La4Au2In5 in P2/m; r2SCAN; electrons per atom (filled shells, In 5s) 1.2; band centre from the Fermi level (filled shells, In 5s) -5.29 eV; electrons per atom (filled shells, In 5p) 2.0; band centre from the Fermi level (filled shells, In 5p) -1.98 eV
silver indium sulfide (110) [I-42d]/AlGaAs2(112) [P-4m2] [zincblende (110)] heterointerface, fit 2; HSE06 (remark: not checked against measurements); valence offset (film less substrate) -0.72 eV; conduction offset (film less substrate) -1.03 eV
Ca2PdAg in No. 123; r2SCAN; states at the Fermi level per eV per atom of its element (Ca 3d) 0.41; states at the Fermi level per eV per atom of its element (Pd 4d) 0.070; states at the Fermi level per eV per atom of its element (Ag 4d) 0.022
Ta2NbW3Mo6 in No. 71; r2SCAN; unscreened plasma energy of free electrons 7.19 eV; least unscreened plasma energy over polarisations 7.11 eV; lowest plasmon 15.14 eV; plasmonic quality −ε1/ε2 at 633 nm 0.13; sunlight absorbed by an opaque piece 35 %; daylight through a 10 nm film 20 %
NaTe in No. 2; HSE06; calculated band gap 1.35 eV
NiV2O6 in No. 15; r²SCAN+U; electron effective mass 7.10 electron masses
Ba2Sn in No. 62; r2SCAN; energy above hull 0.0 meV/atom; cohesive energy 3.21 eV/atom; density 4.90 g/cm³; formation energy with spin-orbit coupling -0.771 eV/atom
BaMo2(PO4)3 in No. 167; r²SCAN+U; log moment slope with log volume 0.24; hydrostatic bulk modulus 123 GPa
Pd5Sn2 in Ibam; r2SCAN; states at the Fermi level 0.41 per eV per atom
Y3Fe7Os2 in No. 166; r2SCAN; shear modulus 53 GPa; Young's modulus 136 GPa
Hf6C2N3 in No. 162; r2SCAN; unscreened plasma energy of free electrons 3.04 eV; least unscreened plasma energy over polarisations 2.84 eV; lowest plasmon 17.91 eV; sunlight absorbed by an opaque piece 55 %; daylight through a 10 nm film 33 %; width of hyperbolic range 0.00 eV
LaHfN2 in R-3m; PBEsol; lowest optical phonon at the zone centre (negative if imaginary) 104.2 cm⁻¹; resistivity from phonons at 300 K (in the basal plane) 14.17 μΩ cm; resistivity from phonons at 300 K (along c) 20.67 μΩ cm; electron-phonon coupling constant λ 0.435; electrons' mean free path at 300 K 8.746 nm
Tl2HgPaI6 in R3; r²SCAN+rVV10; energy above hull 97 meV/atom; cohesive energy 2.90 eV/atom; density 5.62 g/cm³; formation energy with spin-orbit coupling -0.748 eV/atom
KNaMnCl4 in No. 11; r²SCAN+U+rVV10; volume 26.6 Å³ per atom
HfPt4Se9Te in P3m1, +1.6% biaxial strain in the (0001) plane; r²SCAN+D3(BJ); lowest optical phonon at the zone centre (negative if imaginary) 17.55 cm⁻¹
MgAg2SnSe4 in No. 121; r2SCAN; volume 27.4 Å³ per atom
BeBr2·H2O in No. 36; HSE06; calculated least direct gap 5.87 eV; calculated band gap with spin-orbit coupling 5.58 eV
CoSnO3 in No. 161, 600 K; r²SCAN+U; lattice thermal conductivity within one 100 nm grain (a) 4.3 W/(m K); lattice thermal conductivity within one 100 nm grain (b) 4.3 W/(m K); lattice thermal conductivity within one 100 nm grain (c) 4.5 W/(m K)
Cr3Pd12Ga in No. 123; r2SCAN; states at the Fermi level 1.18 per eV per atom
C13H19NO3 in No. 4; r²SCAN+rVV10; mean Bader basin volume (C) 8.8 Å³; mean Bader basin volume (H) 6.0 Å³; mean Bader basin volume (O) 15.0 Å³; mean Bader basin volume (N) 9.7 Å³
La2ScGe2 in P4/mbm; r2SCAN; log moment slope with log volume 2.42; hydrostatic bulk modulus 68.6 GPa
HfPt5In in No. 123; LDA; bulk modulus 207 GPa
Pd4ZnO8 in No. 166; MGGAC; density of states within about 0.4 eV of the Fermi level 0.577 states/eV per atom
FrPtAtO6 in P312; r2SCAN; electron density of states mass 2.7 m_e; effective density of conduction states at 300 K 1.1e+20 per cm³; distance to the next conduction band 1.63 eV; hole mass 4.2 m_e; hole density of states mass 10 m_e; effective density of valence states at 300 K 8.1e+20 per cm³